Q: What does a dielectric-dependent hybrid with spin–orbit coupling give for the junction between KNbO3 and BaTiO3, strained to SrTiO3 (001)?
A: The calculated Eg(first layer) is 2.983 eV and the calculated Eg(second layer) is 3.203 eV.